Simulation summary

compound  symmetry  method  remark  magnetic moment [μB per formula unit]
PdCs2Sb2  #63  HSEsol  -  0.00
AlCu4Zr  #216  GGA-PBE  -  0.00
ZnMgCa2As2Cl2  #156  HSE06  -  0.00
L10 RhTi  -  r²SCAN+rVV10  in its own antiferromagnetic order  0.00
PdCaCs2F6  #139  r²SCAN  -  0.00
MnPb4S2Te3  I4mm  HSE06  another spin order may be lower  5.0
double perovskite barium nickel tungstate  -  HSE06  -  0.00
ZrHf  #62  r²SCAN  -  0.00
Ba2S3  I41md  r²SCAN+rVV10  -  0.00
RbIrF6  R-3  r²SCAN  the magnetic order is undecided  0.00
Ga4Rh8Sc3Ca  #221  r²SCAN  -  0.00
C20H16Br4FeS8Se8  #2  HSE06+D3(BJ)  another spin order may be lower  5.00
CuNaTe  #129  r²SCAN  -  0.00
Ta4Nb2Mn7  R-3m  r²SCAN  -  0.00
PbCo2La2Si  #99  PBEsol+SOC  another spin order may be lower  1.73
PtV2Mn3C2  #8  GGA-PBEsol  another spin order may be lower  0.76
CaSrS2  #166  HSE06  -  0.00
SrMn2Sb2  P-3m1  r²SCAN+rVV10  -  0.00
Mo3N4  #166  r²SCAN  -  0.00
PaNF  #166  r²SCAN  -  0.00
Nb2FeSe4  #12  r²SCAN  -  0.00
Hf2ZrTa3Cr6  Cmmm  r²SCAN  another spin order may be lower  8.25
AlPt3Fe2  #12  r²SCAN  -  6.95
FeNb5  #123  LDA  doubtful  0.33